La4MgSi3O13 (space group P63), at 600 K
functional: r2SCAN meta-GGA
phonon thermal conductivity along the a axis: 1.2 W m-1 K-1
lattice thermal conductivity along [010]: 1.2 W m-1 K-1
lattice thermal conductivity along the c axis: 1.2 W m-1 K-1

LaV3O9 (space group P21/m), at 600 K
functional: r2SCAN meta-GGA
phonon thermal conductivity along the a axis: 1.1 W m-1 K-1
lattice thermal conductivity along [010]: 1.9 W m-1 K-1
lattice thermal conductivity along the c axis: 1.3 W m-1 K-1

Ca3Si9B36C (space group R3m), at 600 K
functional: r2SCAN meta-GGA
κ_lat: 15 W m-1 K-1
k_L (no isotope scattering): 15 W m-1 K-1
lattice thermal conductivity κ_L for 100 nm grains: 6.9 W m-1 K-1
phonon thermal diffusivity: 4.3 mm²/s
constant-volume heat capacity: 3.40 MJ/(m³ K)
specific-heat-weighted anharmonic phonon linewidth in percent of frequency: 0.82

ZrCl3 (space group C2/m), at 300 K
functional: r2SCAN+rVV10
phonon thermal conductivity along the a axis: 2.6 W m-1 K-1
lattice thermal conductivity along [010]: 3.2 W m-1 K-1
lattice thermal conductivity along the c axis: 0.83 W m-1 K-1

KNaNbOF5 (space group Pna21), at 300 K
functional: r2SCAN meta-GGA
phonon thermal conductivity along the a axis: 0.89 W m-1 K-1
lattice thermal conductivity along [010]: 0.83 W m-1 K-1
lattice thermal conductivity along the c axis: 0.88 W m-1 K-1